## CaTa2O6 in Pm-3
DFT-r2SCAN results
remark: has imaginary modes
electronic permittivity: 4.90
refractive index: 2.21
birefringence: 0.000
reflectance below the gap: 0.143
electronic polarisability: 15.9 Å³ per formula unit
highest polar longitudinal frequency: 889 cm-1

## LaSiF7 in P21/m
DFT-HSE06 results
electronic permittivity: 2.11
refractive index: 1.45
birefringence: 0.015
reflectance below the gap: 0.034
electronic polarisability: 7.80 Å³ per formula unit

## rhombohedral Ba2Ti7O16 in R-3, rhombohedral
DFT-HSE06 results
electronic permittivity: 5.75
refractive index: 2.40
birefringence: 0.100
reflectance below the gap: 0.169
electronic polarisability: 40.8 Å³ per formula unit

## monoclinic WO3 in P2/c, monoclinic
DFT-r2SCAN results
electronic permittivity: 5.23
lowest optical vibration at Γ: 46 cm⁻¹
highest vibration at Γ, with the longitudinal shift: 1075 cm⁻¹
mean frequency of the polar vibrations: 119 cm⁻¹
observed: WO3 (P21/c): electronic permittivity = 5 (300 K)

## Sr2PdF6 in Cmce
DFT-r2SCAN results
electronic permittivity: 2.44
ionic permittivity: 3.76
refractive index: 1.56
birefringence: 0.035
reflectance below the gap: 0.048
electronic polarisability: 10.8 Å³ per formula unit

## tetragonal Hf3TiO8 in I-42m, tetragonal
DFT-r2SCAN results
electronic permittivity: 5.00
ionic permittivity: 37.9
refractive index: 2.24
birefringence: 0.130
reflectance below the gap: 0.146
electronic polarisability: 17.8 Å³ per formula unit

## tetragonal SrRuO4 in I4_1/amd, tetragonal
r²SCAN and HSE06 results
electronic permittivity: 3.27
ionic permittivity: 5.97
refractive index: 1.81
birefringence: 0.128
reflectance below the gap: 0.083
electronic polarisability: 10.2 Å³ per formula unit

## fergusonite SmNbO4
RPBE results
electronic permittivity: 4.55

## Ba2MnF6 in P-3m1
DFT-HSE06 results
electronic permittivity: 2.48
refractive index: 1.57
birefringence: 0.004
reflectance below the gap: 0.050
electronic polarisability: 10.7 Å³ per formula unit

## trigonal Cr4V2O9 in P-3c1, trigonal
DFT-HSE06 results
electronic permittivity: 5.42
refractive index: 2.33
birefringence: 0.008
reflectance below the gap: 0.159
electronic polarisability: 21.1 Å³ per formula unit

## α-BaZr(PO4)2 in C2/m
DFT-r2SCAN results
electronic permittivity: 2.89
ionic permittivity: 10.7
refractive index: 1.70
birefringence: 0.029
reflectance below the gap: 0.067
electronic polarisability: 16.6 Å³ per formula unit

## monoclinic AlW2MoO8 in P2/c, monoclinic
DFT-HSE06 results
electronic permittivity: 6.11
refractive index: 2.47
birefringence: 0.156
reflectance below the gap: 0.180
electronic polarisability: 19.5 Å³ per formula unit

## orthorhombic CuInHfSe2S in Cmcm, orthorhombic
DFT-r2SCAN results
electronic permittivity: 12.0
ionic permittivity: 41.0
refractive index: 3.46
birefringence: 0.284
reflectance below the gap: 0.304
electronic polarisability: 25.1 Å³ per formula unit

## trigonal YTiSbO6 in P-31c, trigonal
DFT-r2SCAN results
electronic permittivity: 4.29
ionic permittivity: 16.0
refractive index: 2.07
birefringence: 0.212
reflectance below the gap: 0.122
electronic polarisability: 14.1 Å³ per formula unit

## monoclinic AgW(PO4)2 in C2/m, monoclinic
DFT-HSE06 results
electronic permittivity: 3.21
refractive index: 1.79
birefringence: 0.121
reflectance below the gap: 0.080
electronic polarisability: 17.4 Å³ per formula unit

## monoclinic AgP3Se6 in C2, monoclinic
r²SCAN and r²SCAN+rVV10 results
electronic permittivity: 10.1
ionic permittivity: 31.0
refractive index: 3.17
birefringence: 0.979
reflectance below the gap: 0.271
electronic polarisability: 42.9 Å³ per formula unit